Simulation summary

| Crystal | Symmetry | Method | Remark | Result |
|---|---|---|---|---|
| hexagonal Ge2Sb2Te5 | - | r2SCAN+D4 | - | total spin moment 0.00 μB per formula unit |
| PtCoNi6 | No. 166 | DFT-PBE | another spin order may be lower | net moment 5.47 μB/formula unit |
| Cs2Pb2O3 | No. 199 | r2SCAN+rVV10 | - | total spin moment 0.00 μB per formula unit |
| CeCo3B2 | No. 191 | B3LYP | - | total spin moment per formula unit 0.29 μB |
| Zr5C3N2 | No. 166 | DFT-r2SCAN | - | net magnetic moment 0.00 μB per formula unit |
| FePdPtNi | No. 47 | DFT-PBE | - | magnetic moment per formula unit 4.63 μB |
| Y3IrI2Br | No. 11 | r2SCAN+rVV10 | - | total magnetic moment 0.00 μB/formula unit |
| Mo8Cr | No. 139 | r2SCAN+rVV10 | - | net magnetic moment per formula unit 0.00 μB |
| Mn5V(PO4)6 | No. 1 | r2SCAN+U | - | net moment 2.00 μB/formula unit |
| Li2TiCrSe4 | No. 10 | DFT-r2SCAN | - | net moment 4.0 μB per formula unit |
| Na2ZnAlH2 | No. 160 | DFT-r2SCAN | - | magnetic moment 0.00 μB/formula unit |
| SrBaRu2O6 | No. 123 | DFT-r2SCAN | doubtful | magnetic moment 4.17 μB/formula unit |
| Y2ScZnC | No. 123 | DFT-r2SCAN | - | total spin moment 0.00 μB per formula unit |
| RbSc(SO4)2 | No. 165 | DFT-r2SCAN | - | net magnetic moment per formula unit 0.00 μB |
| Y3MnO | No. 127 | DFT-HSE06 | another spin order may be lower | net moment 3.86 μB per formula unit |
| Sr2FeNbO6 | No. 12 | r2SCAN+rVV10 | not the ground state | net magnetic moment 5.0 μB/formula unit |